{"compound": "Cu₄GeHg₂PbS₆Se₂", "space_group": "Cm, No. 8", "method": "MACE-MPA-0 (machine-learned potential)", "conventional cell volume (Z = 2) [Å³]": 720.6}
{"compound": "Ag₂Pt₆Zn", "space_group": "Fmmm, No. 69", "method": "PET-OMAD-S (machine-learned potential)", "conventional cell volume (36 atoms) [Å³]": 543.0, "volume per atom [Å³]": 15.08}
{"compound": "HgZn2S2Te", "space_group": "P3m1", "method": "SG4", "conventional cell volume (12 atoms) [Å³]": 286.4, "volume per atom [Å³]": 23.87}
{"compound": "GaInTe", "space_group": "P2₁/m, No. 11", "method": "r2SCAN meta-GGA", "conventional cell volume [Å³]": 177.0, "number of formula units Z": 2}